Computed values

Pt2ZrTiS4Se4 (#12) | DFT (LDA) | unit-cell volume 465.1 Å³ | number of formula units Z 2
SrCoF6 (#166) | r²SCAN+rVV10 | unit-cell volume (hexagonal axes) 296.9 Å³ | number of formula units Z 3 | volume per atom 12.37 Å³